First-principles data

At the rVV10 level, C6H2B2Cl2Se4 (P-1) shows a m$_e$* of 1.13 m_e.
According to DFT-r2SCAN, Y6AuZn5 (Cmmm) has a DOS at E$_F$ of 0.76 per eV per atom.
At the DFT-r2SCAN level, the (010) surface of OsIr2ZnGa2Ge2 (Pnn2) shows a WF of 4.7 eV.
According to r2SCAN+U, monoclinic Cr$_3$KO$_8$ (C2/m) has a number of 3p electrons per potassium atom in filled states of 6.0, a centroid of the occupied K 3p PDOS (E$_{VBM}$ = 0) of -11.42 eV, a number of 3d electrons per chromium atom in filled states of 3.9, a centroid of the occupied Cr 3d PDOS (E$_{VBM}$ = 0) of -3.82 eV, a number of 2p electrons per oxygen atom in filled states of 4.7 and a centroid of the occupied O 2p PDOS (E$_{VBM}$ = 0) of -2.98 eV.